Computed values

CoRu4WMo2 (No. 12), at 5 GPa by OFR2 -> DOS near EF (about ±0.2 eV) 0.858 states/eV per atom
ZrAgAl, (001) film, about 11 Å thick (on the ordered crystal's own axes), with Au for the outermost Ag by HSE -> DOS near EF (about ±0.2 eV) 0.407 states/eV per atom